DFT results

When Ca2 O6 Te1 Zn1 (P2$_1$/c) is calculated with r2SCAN+U, scaled to measurement, the E$_{em}$(Mn²⁺) from r²SCAN+U is 1.90 eV.